Computed values

When CoLaY3 [C2/m, No. 12] is calculated with DFT-r2SCAN, the bulk modulus K is 43 GPa.

When Mg2Pd3Zn3 [Pmmm, No. 47] is calculated with DFT-r2SCAN, the reflectivity at 450 nm is 45 %, the reflectivity at 550 nm is 69 %, the reflectivity at 633 nm is 81 % and the reflectivity at 650 nm is 82 %.

We ran DFT-r2SCAN on Ba2O12Pt3Rh [R-3m, No. 166] and found that its mean Pt spin magnetic moment including the spin polarization it induces is 1 μB and its mean Rh spin magnetic moment including the spin polarization it induces is 1.99 μB.

When Se on Ga's site in amorphous InGaZnO4 is calculated with DFT-HSE06 (remark: this method missed its lab check; a learned potential made the glass), the standard deviation of the vertical +2 → +1 trap level above the valence band edge, taken over sites is 0.19 eV and the standard deviation of the vertical 0 → +1 trap level above the valence band edge, taken over sites is 0.20 eV.

We ran DFT-r2SCAN on Ni3SiW2 [Amm2, No. 38] and found that its net spin moment with SOC is 0.41 μB per formula unit.

We ran r2SCAN with HSE06 band edges on Si on B's site in α-B [R-3m] (site 18h at 0.14 0.86 0.14, in the growth that favours it most) and found that its formation energy (E_F = E_g/2) is 2.53 eV.

When CuPt3Si4Zr2 [P-4m2, No. 115] is calculated with DFT-r2SCAN, the interband part of Im ε(ω) at a photon energy of 0.5 eV is 27, the interband part of Im ε(ω) at a photon energy of 0.75 eV is 37, the interband part of Im ε(ω) at a photon energy of 1 eV is 29, the interband part of Im ε(ω) at a photon energy of 1.25 eV is 24, the interband part of Im ε(ω) at a photon energy of 1.5 eV is 19 and the interband part of Im ε(ω) at a photon energy of 2 eV is 19.

We ran HSE06 + SOC on electrons in hexagonal bismuth(III) phosphate [P3121, No. 152] and found that its S at carrier concentration 1e+18 cm⁻³ and T = 300 K is -637 μV K⁻¹, its S at carrier concentration 1e+19 cm⁻³ and T = 300 K is -439 μV K⁻¹, its S at carrier concentration 1e+20 cm⁻³ and T = 300 K is -244 μV K⁻¹ and its S at carrier concentration 1e+21 cm⁻³ and T = 300 K is -69 μV K⁻¹.

We ran DFT-r2SCAN on Hg4Mg3Se2Te5 [R3m, No. 160] and found that its cell volume per atom is 32.8 Å³ per atom.

When the (110) surface of Sc3GaN [Pm-3m] (ending in half a plane of Sc over ScGaN) is calculated with DFT-r2SCAN, the direction-averaged surface stress (tensile positive) is 1.9 N/m.

We ran r2SCAN+rVV10 on HfPoSe4 [P2/m, No. 10] and found that its energy above the hull (EAH) is 0.0 meV atom⁻¹, its cohesive energy per atom is 4.13 eV/atom, its density is 7.05 g/cm^3 and its E_form (SOC) is -0.750 eV/atom.

When Ba2NiP3 [P21/c, No. 14] is calculated with DFT-r2SCAN, the Ba 5d PDOS at E_F (states/eV/Ba atom) is 0.30, the Ni 3d PDOS at E_F (states/eV/Ni atom) is 0.84 and the P 3p PDOS at E_F (states/eV/P atom) is 0.41.